HSE06+D3 gives r-BS (R-3m) a cell volume (hexagonal axes) of 157.7 Å³ and a number of atoms in the cell of 12.
r2SCAN+rVV10 gives orthorhombic Ba₂CaI₆ (Immm, #71) a volume of the unit cell (18 atoms) of 791.3 Å³.
DFT-r2SCAN gives CeFe3B2 (P6/mmm) (remark: doubtful: it relaxed to a cell whose proportions differ from the given one's by over 8%) a unit cell volume of 68.96 Å³, a number of atoms in the cell of 6 and a volume per atom of 11.49 Å³.
WC gives rhombohedral CHf₂S (R3m, #160) a unit cell volume (hexagonal axes, 12 atoms) of 175.1 Å³.
DFT-PBEsol gives HgSnSTe (P4/mmm) a unit cell volume of 102.8 Å³ and a number of atoms in the cell of 4.
DFT-r2SCAN predicts that hexagonal Mn₃Ni₂Th (P6/mmm, #191) has a cell volume of 97.20 Å³ and a number of atoms in the cell of 6.
DFT-PBE predicts that tetragonal CdS₂Zn (P4̄m2, #115) has a cell volume V (4 atoms) of 92.53 Å³ and a volume per atom of 23.13 Å³.
SCAN predicts that AgCd2InS4 (Cm) has a volume of the conventional unit cell of 396.6 Å³ and a number of atoms in the cell of 16.